r2SCAN+rVV10 gives trigonal HfGeCl6 (P-31c) a per-atom electron population of the occupied Hf(5d) states of 2.4, a per-atom electron population of the occupied Ge(4s) states of 2.0, a germanium 4s band centre (filled states only, valence band top at zero) of -5.36 eV, a per-atom electron population of the occupied Ge(4p) states of 1.5, a per-atom electron population of the occupied Cl(3p) states of 5.3 and a chlorine 3p band centre (filled states only, valence band top at zero) of -2.53 eV. DFT-r2SCAN predicts that tetragonal LaYS2F2 (P4mm) has a second-order elastic constant C11 of 171 GPa, a second-order elastic constant C12 of 70.1 GPa, a second-order elastic constant C13 of 77.1 GPa, a second-order elastic constant C33 of 157 GPa, a second-order elastic constant C44 of 49.3 GPa and a second-order elastic constant C66 of 64.0 GPa.